{"formula": "HfTi2Si3", "sg": "C2", "xc": "DFT (PBEsol)", "unit cell volume (24 atoms) [Å³]": 367.0}
{"formula": "Al4BSb2As3", "sg": "Imm2", "xc": "SevenNet-0 (machine-learned potential)", "unit cell volume [Å³]": 466.9, "number of formula units Z": 2}
{"formula": "RuO2", "sg": "P42/mnm", "xc": "DFT (PBEsol)", "unit cell volume (6 atoms) [Å³]": 61.76}
{"formula": "YAl2", "sg": "P6/mmm", "xc": "TM", "unit cell volume [Å³]": 61.61, "number of atoms in the cell": 3}
{"formula": "GeWO4", "sg": "Pmmn", "xc": "r2SCAN+D4", "cell volume V [Å³]": 197.5, "number of atoms in the cell": 12}
{"formula": "Na2HgMnI6", "sg": "R3", "xc": "r2SCAN+U+rVV10", "volume of the unit cell (hexagonal axes, 30 atoms) [Å³]": 1073, "volume per atom [Å³]": 35.77}
{"formula": "InFePBr", "sg": "P4mm", "xc": "rev-vdW-DF2", "conventional cell volume (4 atoms) [Å³]": 87.35}
{"formula": "CsLi3Te2", "sg": "P4/nmm", "xc": "DFT (r2SCAN)", "volume of the conventional unit cell [Å³]": 349.0, "number of formula units Z": 2}
{"formula": "TlGeBr3", "sg": "R-3", "xc": "DFT (r2SCAN)", "cell volume (hexagonal axes) [Å³]": 1127, "number of atoms in the cell": 30}
{"formula": "ZnO", "sg": "P4/mmm", "xc": "DFT-LDA", "unit cell volume [Å³]": 26.74, "number of atoms in the cell": 2}
{"formula": "Cd5S4Se", "sg": "I-4", "xc": "DFT (r2SCAN)", "cell volume [Å³]": 520.8, "number of atoms in the cell": 20}
{"formula": "AgP3", "sg": "Pm-3m", "xc": "DFT (PBE)", "volume of the conventional unit cell [Å³]": 65.21, "number of formula units Z": 1}
{"formula": "A15 Nb3Ge", "sg": "Pm-3n", "xc": "MACE-MPA-0 (machine-learned potential)", "conventional cell volume (Z = 2) [Å³]": 136.6}
{"formula": "TaRuSi", "sg": "Pnma", "xc": "GAM", "unit cell volume (Z = 4) [Å³]": 171.6, "volume per atom [Å³]": 14.30}
{"formula": "VW2N3", "sg": "Cm", "xc": "DFT (r2SCAN)", "cell volume (Z = 2) [Å³]": 115.8, "volume per atom [Å³]": 9.652}
{"formula": "Y4AsP2Se", "sg": "P2/m", "xc": "MACE-MPA-0 (machine-learned potential)", "cell volume V (8 atoms) [Å³]": 189.1}
{"formula": "Mg2NiAg", "sg": "Fm-3m", "xc": "EAM (force field)", "conventional cell volume (Z = 4) [Å³]": 293.2}
{"formula": "Sn3PbF12", "sg": "P4/mmm", "xc": "PET-MAD-S 1.6 (machine-learned potential)", "unit cell volume (16 atoms) [Å³]": 348.5, "volume per atom [Å³]": 21.78}
{"formula": "PbRuTeO6", "sg": "P312", "xc": "DFT (PBEsol)", "cell volume (Z = 1) [Å³]": 127.3, "volume per atom [Å³]": 14.15}
{"formula": "Ru2RhNi", "sg": "Pmmm", "xc": "DFT (PBEsol)", "unit cell volume [Å³]": 50.87, "number of formula units Z": 1, "volume per atom [Å³]": 12.72}
{"formula": "Fe3Ni2", "sg": "C2/m", "xc": "EAM (force field)", "volume of the conventional unit cell [Å³]": 116.0, "number of atoms in the cell": 10}
{"formula": "Rb2SeCl6", "sg": "Fm-3m", "xc": "DFT (r2SCAN)", "volume of the unit cell [Å³]": 1016, "number of atoms in the cell": 36}
{"formula": "fcc Co", "xc": "CHGNet 0.3.0 (machine-learned potential)", "unit cell volume [Å³]": 43.04, "number of atoms in the cell": 4}
{"formula": "TlAgCdS2", "sg": "I-4m2", "xc": "DFT (r2SCAN)", "cell volume [Å³]": 241.0, "number of formula units Z": 2, "volume per atom [Å³]": 24.10}